Calculated properties

Calculations on As2 La1 P1 in Pm, #6 with r2SCAN yield a lanthanum 5d density of states at the Fermi energy per eV per lanthanum atom of 0.005, a lanthanum 4f density of states at the Fermi energy per eV per lanthanum atom of 0.003, an arsenic 4s density of states at the Fermi energy per eV per arsenic atom of 0.003, an arsenic 4p density of states at the Fermi energy per eV per arsenic atom of 0.013 and a phosphorus 3p density of states at the Fermi energy per eV per phosphorus atom of 0.014.
Calculations on Pd1 Rh1 Sc1 Zn1 in F-43m, #216 with r2SCAN yield a scandium 3d density of states at the Fermi energy per eV per scandium atom of 0.45, a rhodium 4d density of states at the Fermi energy per eV per rhodium atom of 0.32, a palladium 4d density of states at the Fermi energy per eV per palladium atom of 0.24 and a zinc 3d density of states at the Fermi energy per eV per zinc atom of 0.007.
With r2SCAN+rVV10, we obtain for Ba7 Bi2 O2 Pd1 in I4/mmm, #139 a barium 5d density of states at the Fermi energy per eV per barium atom of 0.49, a palladium 4d density of states at the Fermi energy per eV per palladium atom of 0.098, a bismuth 6s density of states at the Fermi energy per eV per bismuth atom of 0.012, a bismuth 6p density of states at the Fermi energy per eV per bismuth atom of 0.15 and an oxygen 2p density of states at the Fermi energy per eV per oxygen atom of 0.013.
Calculations on Ni1 Te4 Zr2 in Cm, #8 with r2SCAN+rVV10 yield a nickel 3d density of states at the Fermi energy per eV per nickel atom of 0.20, a zirconium 4d density of states at the Fermi energy per eV per zirconium atom of 0.22, a tellurium 5s density of states at the Fermi energy per eV per tellurium atom of 0.003 and a tellurium 5p density of states at the Fermi energy per eV per tellurium atom of 0.067.
Calculations on Ir7 Nb1 in Fm-3m, #225 with r2SCAN yield a niobium 4d density of states at the Fermi energy per eV per niobium atom of 0.74 and an iridium 5d density of states at the Fermi energy per eV per iridium atom of 0.68.
With r2SCAN, we obtain for Hf2BiAs in P63/mmc a hafnium 5d density of states at the Fermi energy per eV per hafnium atom of 0.43, a bismuth 6s density of states at the Fermi energy per eV per bismuth atom of 0.006, a bismuth 6p density of states at the Fermi energy per eV per bismuth atom of 0.034, an arsenic 4s density of states at the Fermi energy per eV per arsenic atom of 0.001 and an arsenic 4p density of states at the Fermi energy per eV per arsenic atom of 0.019.
Calculations on Ga3 Ge1 Ti12 in Pmmm, #47 with r2SCAN yield a titanium 3d density of states at the Fermi energy per eV per titanium atom of 1.01, a gallium 4s density of states at the Fermi energy per eV per gallium atom of 0.019, a gallium 4p density of states at the Fermi energy per eV per gallium atom of 0.24, a germanium 4s density of states at the Fermi energy per eV per germanium atom of 0.013 and a germanium 4p density of states at the Fermi energy per eV per germanium atom of 0.16.
With r2SCAN, we obtain for SrAu4In6 in I-42m a strontium 4d density of states at the Fermi energy per eV per strontium atom of 0.34, a gold 5d density of states at the Fermi energy per eV per gold atom of 0.099, an indium 5s density of states at the Fermi energy per eV per indium atom of 0.13 and an indium 5p density of states at the Fermi energy per eV per indium atom of 0.44.
Calculations on Pd1 Pt12 Zn3 in P4/mmm, #123 with r2SCAN yield a palladium 4d density of states at the Fermi energy per eV per palladium atom of 0.60, a platinum 5d density of states at the Fermi energy per eV per platinum atom of 0.86 and a zinc 3d density of states at the Fermi energy per eV per zinc atom of 0.011.
With r2SCAN, we obtain for Ca3Cu7Ge4 in Imm2 a calcium 3d density of states at the Fermi energy per eV per calcium atom of 0.26, a copper 3d density of states at the Fermi energy per eV per copper atom of 0.095, a germanium 4s density of states at the Fermi energy per eV per germanium atom of 0.026 and a germanium 4p density of states at the Fermi energy per eV per germanium atom of 0.33.
With r2SCAN, we obtain for CaAg4Al2 in I4/mmm a calcium 3d density of states at the Fermi energy per eV per calcium atom of 0.40, a silver 4d density of states at the Fermi energy per eV per silver atom of 0.040 and an aluminum 3p density of states at the Fermi energy per eV per aluminum atom of 0.33.
With r2SCAN, we obtain for Ce3ON2 in Immm a cerium 5d density of states at the Fermi energy per eV per cerium atom of 0.27, a cerium 4f density of states at the Fermi energy per eV per cerium atom of 0.61, an oxygen 2p density of states at the Fermi energy per eV per oxygen atom of 0.014 and a nitrogen 2p density of states at the Fermi energy per eV per nitrogen atom of 0.024.
With r2SCAN, we obtain for C14 TaCr2 a tantalum 5d density of states at the Fermi energy per eV per tantalum atom of 0.47 and a chromium 3d density of states at the Fermi energy per eV per chromium atom of 0.83.
With r2SCAN, we obtain for Hf1 N1 Ta2 in P4/nmm, #129 a hafnium 5d density of states at the Fermi energy per eV per hafnium atom of 0.48, a tantalum 5d density of states at the Fermi energy per eV per tantalum atom of 0.75 and a nitrogen 2p density of states at the Fermi energy per eV per nitrogen atom of 0.073.
Calculations on Al2 Sr2 Zn1 in Immm, #71 with r2SCAN yield a strontium 4d density of states at the Fermi energy per eV per strontium atom of 0.59, a zinc 3d density of states at the Fermi energy per eV per zinc atom of 0.009 and an aluminum 3p density of states at the Fermi energy per eV per aluminum atom of 0.34.
Calculations on Ag1 Ba1 Ge1 in Imm2, #44 with r2SCAN yield a barium 5d density of states at the Fermi energy per eV per barium atom of 0.20, a silver 4d density of states at the Fermi energy per eV per silver atom of 0.020, a germanium 4s density of states at the Fermi energy per eV per germanium atom of 0.035 and a germanium 4p density of states at the Fermi energy per eV per germanium atom of 0.16.